r2SCAN and r2SCAN+rVV10 predicts that ordered Sb2Se2.25S0.75 (space group P-1) has a highest longitudinal-optic (LO) polar mode frequency of 320 cm-1. r²SCAN predicts that hexagonal Cs2F6GaNa has a highest longitudinal-optic (LO) polar mode frequency of 513 cm-1.